{"compound": "cubic MgY₃O", "space_group": "Pm3̄m", "method": "DFT (PBEsol)", "formation energy per atom [eV/atom]": -1.3}